| Crystal | Space group | System | Method | V/N [Å^3/atom] |
|---|---|---|---|---|
| Cu2.25Ag0.75AsS4 | #31 | randomly substituted solid solution | r2SCAN | 19.1 |
| AgAuMgLa | #160 | - | LDA | 22.2 |
| IrSiTe | #14 | - | r2SCAN | 19.4 |
| MgSrBaSe3 | #62 | - | r2SCAN+rVV10 | 28.9 |